We ran r2SCAN+rVV10 on rocksalt GaN in Fm3̄m and found that its net magnetic moment is 0.00 μB per formula unit.
When AcTcPO in P4/nmm is calculated with r²SCAN, the net magnetic moment is 0.33 μB per formula unit.
When YGe3 in Cmcm is calculated with r²SCAN, the net magnetic moment is 0.00 μB per formula unit.
We ran r²SCAN on Cs₂HgMnCl₆ in P4/mbm and found that its net magnetic moment is 0.00 μB per formula unit.
When In₂MnHgF₆ in Fm3̄m is calculated with DSH (remark: another spin order may be lower), the net magnetic moment is 3.0 μB per formula unit.
When Ti2ON in P4/mmm is calculated with r²SCAN, the net magnetic moment is 0.00 μB per formula unit.
When ZnMoF6 in R-3 is calculated with HISS, the net magnetic moment is 2.0 μB per formula unit.
We ran r²SCAN on LiIr in P63/mmc and found that its net magnetic moment is 0.00 μB per formula unit.
When Ti2Mn3Fe in R-3m is calculated with r²SCAN, the net magnetic moment is 5.41 μB per formula unit.
When Cs₂NiF₆ in Fm3̄m is calculated with HSE, the net magnetic moment is 0.00 μB per formula unit.
When Fe₆NiPt₁₂ in R3̄ is calculated with r²SCAN, the net magnetic moment is 25.14 μB per formula unit.
When Cs₂SrV₂O₇ in R3̄m is calculated with r²SCAN, the net magnetic moment is 0.00 μB per formula unit.